First-principles data

[r²SCAN and r²SCAN+rVV10] LiI (lithium iodide) (space group P63mc, No. 186) (remark: signs depend on the cell's orientation): electrons' part of the Pockels coefficient (r33) = 0.06 pm/V, electrons' part of the Pockels coefficient (r13) = 0.05 pm/V, electrons' part of the Pockels coefficient (r51) = 0.05 pm/V
[DFT (r2SCAN)] YBi(PO4)2 (space group I-4m2, No. 119) (remark: signs depend on the cell's orientation): electrons' part of the Pockels coefficient (r13) = 0.09 pm/V, electrons' part of the Pockels coefficient (r51) = 0.08 pm/V
[DFT (r2SCAN)] NbSb3(PO4)6 (space group R3, No. 146) (remark: signs depend on the cell's orientation): electrons' part of the Pockels coefficient (r11) = 0.04 pm/V, electrons' part of the Pockels coefficient (r41) = 0.00 pm/V, electrons' part of the Pockels coefficient (r51) = -0.28 pm/V, electrons' part of the Pockels coefficient (r33) = 0.66 pm/V, electrons' part of the Pockels coefficient (r13) = -0.27 pm/V, electrons' part of the Pockels coefficient (r22) = -0.22 pm/V
[DFT (r2SCAN)] La2Al2GeS8 (space group Cmc21) (remark: signs depend on the cell's orientation): electrons' part of the Pockels coefficient (r33) = -0.72 pm/V, electrons' part of the Pockels coefficient (r13) = 0.06 pm/V, electrons' part of the Pockels coefficient (r42) = -0.25 pm/V, electrons' part of the Pockels coefficient (r23) = -0.24 pm/V, electrons' part of the Pockels coefficient (r51) = 0.06 pm/V